{"formula": "Mo3Al2C", "sg": "P4132", "xc": "r2SCAN", "elastic shear modulus [GPa]": 91, "Young's modulus E [GPa]": 241}
{"formula": "LaRuSn", "sg": "C2/m", "case": "(001)-oriented surface, 14.9 Å film", "xc": "r2SCAN", "density of states within about 0.2 eV of the Fermi energy [states/eV per atom]": 0.426}
{"formula": "BaHgSnTe4", "sg": "Fdd2", "xc": "r2SCAN+rVV10", "mass per unit volume [g/cm³]": 6.04, "energy relative to competing phases [meV atom⁻¹]": 13, "cohesive energy Ec [eV per atom]": 3.07}
{"formula": "C15H11NO2S", "sg": "P-1", "xc": "r2SCAN+rVV10", "C–H nearest-neighbor distance [Å]": 1.08, "C–O nearest-neighbor distance [Å]": 1.21, "shortest C–C bond length [Å]": 1.38, "C–N nearest-neighbor distance [Å]": 1.41, "N–S nearest-neighbor distance [Å]": 1.71}
{"formula": "Sc2S3", "sg": "Fddd", "xc": "r2SCAN", "conduction-band effective mass [mₑ]": 0.53}
{"formula": "pyrophanite (MnTiO3)", "xc": "r2SCAN+U", "(s11 + s12) at T = 0 K [1/TPa]": 2.67, "elastic compliance S13 at 0 K [1/TPa]": -1.13, "elastic compliance S33 at 0 K [1/TPa]": 5.12}
{"formula": "Cr2Mn4Al3C3", "sg": "C2/c", "xc": "r2SCAN", "Cr–C nearest-neighbor distance [Å]": 1.98, "Mn–C nearest-neighbor distance [Å]": 2.00, "Mn–Al nearest-neighbor distance [Å]": 2.69}
{"formula": "Cu2TiS3", "sg": "P21/m", "xc": "r2SCAN+rVV10 shifted to the HSE06 gap", "static refractive index n(0)": 3.13, "electronic dielectric constant": 9.82, "refractive index n (λ = 589 nm)": 3.49, "birefringence in the long-wavelength limit": 0.748, "589 nm birefringence": 1.270, "E_onset (direct absorption, α = 1/μm) [eV]": 1.27}
{"formula": "InAlS3", "sg": "P63/mmc", "xc": "LDA", "computed energy gap [eV]": 0.98}
{"formula": "TaW2Ti2", "sg": "I4/mmm", "xc": "EAM (force field)", "remark": "without LO-TO splitting", "maximum zone-center phonon frequency (no LO-TO splitting) [cm⁻¹]": 273}
{"formula": "CuIn2AsS2", "sg": "I-4m2", "xc": "r2SCAN+SOC", "remark": "The undoped crystal's own electrons and holes change the coefficient by 10 μV/K or more up to 10¹⁹ per cm³ at 300 K, up to 10²⁰ at 600 K and up to 10²⁰ at 900 K, and the second set's often at heavier doping and lower temperature too. Those values, of which some even have their sign reversed, hang on the overlap, and on giving electrons and holes the same relaxation time. r2SCAN can close a real gap", "σ/τ (undoped, 600 K) [×10¹⁸ per Ω m s]": 2.1, "σ/τ (undoped, 900 K) [×10¹⁸ per Ω m s]": 4.0}
{"formula": "Mn3Pt", "sg": "P63/mmc", "xc": "r2SCAN, from the optical spectrum", "free-carrier plasma energy [eV]": 3.63}